Simulation summary

ScTe [Fm-3m] by G0W0@r²SCAN -> electron inelastic mean free path λ at 5 eV in the G0W0 approximation 0.7 nm